Compound, Symmetry, Functional, Bandwidth of hyperbolic dispersion [eV], Mean imaginary dielectric constant ε₂ due to interband transitions at wavelengths of 800 to 2500 nm
Y₂Au₃In, #69, r²SCAN, 0.00, 36
Sc₂MgPt₄Al, #123, r²SCAN, 0.00, 34
Ni₈Sn₂Sb, #71, r²SCAN, 0.00, 37
Ti₂ZnAl₃, #65, r²SCAN, 0.00, 32
Ag2Al, P21/m, r²SCAN, 0.00, 40
MgNiSn, Pnma, r²SCAN, 0.00, 34
La₂Cu, #139, r²SCAN, 0.00, 37
Ta14WSn, Cmmm, r²SCAN, 0.00, 44